DFT results

Task: estimate the r²SCAN result for Lu₃Ge₄ (space group No. 63).
Answer: permittivity at 633 nm (ε1) 3.7 and permittivity at 633 nm (ε2) 23

Task: estimate the r²SCAN result for Fe₄CoGe₂ (space group No. 166).
Answer: permittivity at 633 nm (ε2) 22

Q: What does r²SCAN give for CaYMg6 (space group Amm2)?
A: The permittivity at 633 nm (ε1) is -15 and the permittivity at 633 nm (ε2) is 12.

Task: estimate the r²SCAN result for Hf8C2O (space group C2/m).
Answer: permittivity at 633 nm (ε1) 3.5 and permittivity at 633 nm (ε2) 15

Task: estimate the r²SCAN result for HfN (space group No. 194).
Answer: permittivity at 633 nm (ε1) 2.1 and permittivity at 633 nm (ε2) 4.5

Task: estimate the r²SCAN result for SrNi2Zn (space group R-3m).
Answer: permittivity at 633 nm (ε1) -1.4 and permittivity at 633 nm (ε2) 13

Task: estimate the r²SCAN result for NaZn13 (space group Fm-3c).
Answer: permittivity at 633 nm (ε1) -18 and permittivity at 633 nm (ε2) 39

Q: What does r²SCAN give for Sr₂Ir₃PtSi₄ (space group No. 115)?
A: The permittivity at 633 nm (ε1) is -8.7 and the permittivity at 633 nm (ε2) is 11.

Task: estimate the r²SCAN result for Ti₅O (space group No. 15).
Answer: permittivity at 633 nm (ε1) 2.5 and permittivity at 633 nm (ε2) 26

Task: estimate the r²SCAN result for SrAg₂In₂ (space group No. 12).
Answer: permittivity at 633 nm (ε1) -14 and permittivity at 633 nm (ε2) 13

Q: What does r²SCAN give for Nb2Pd5Pt5 (space group C2/m)?
A: The permittivity at 633 nm (ε1) is 0.52 and the permittivity at 633 nm (ε2) is 37.

Task: estimate the r²SCAN result for YPd₂Zn (space group No. 194).
Answer: permittivity at 633 nm (ε1) -4.6 and permittivity at 633 nm (ε2) 8.9

Q: What does r²SCAN give for cubic antiperovskite Ni₃CuN?
A: The permittivity at 633 nm (ε1) is -1.1 and the permittivity at 633 nm (ε2) is 8.0.

Q: What does r²SCAN give for Mg₄Pd₂Zn (space group No. 123)?
A: The permittivity at 633 nm (ε1) is -17 and the permittivity at 633 nm (ε2) is 9.9.

Q: What does r²SCAN give for TmCo₂Ge₂ (space group No. 139)?
A: The permittivity at 633 nm (ε1) is -0.12 and the permittivity at 633 nm (ε2) is 14.

Q: What does r²SCAN give for VMnRuPt (space group No. 47)?
A: The permittivity at 633 nm (ε1) is 8.8 and the permittivity at 633 nm (ε2) is 35.